Computed values

Formula	Symmetry	Case	Theory	Result
FeGaSc	Imma, orthorhombic	-	r2SCAN meta-GGA	magnetization 0.41 T; spin polarization at E_F -23 %
CsY4Ge5	Cmcm	-	r2SCAN meta-GGA	atomic volume 28.3 Å3/atom
Hf3S8V	C2/m, monoclinic	-	r2SCAN+rVV10	density of states at the Fermi level 0.072 per eV per atom
Sb3ScTe6	R-3m, rhombohedral	holes	HSE06 + spin-orbit coupling	absolute Seebeck coefficient S(T = 900 K) at doping level N = 1e+18 cm⁻³ 180 μV/K; absolute Seebeck coefficient S(T = 900 K) at doping level N = 1e+19 cm⁻³ 487 μV/K; absolute Seebeck coefficient S(T = 900 K) at doping level N = 1e+20 cm⁻³ 310 μV/K; absolute Seebeck coefficient S(T = 900 K) at doping level N = 1e+21 cm⁻³ 124 μV/K